Calculated properties

r2SCAN+rVV10 run on YSr₂S₃ in I4/mmm finished: magnetic moment per formula unit = 0.00 μB
r2SCAN+D4 run on α-tellurium monoiodide in P1̄ finished: magnetic moment per formula unit = 0.00 μB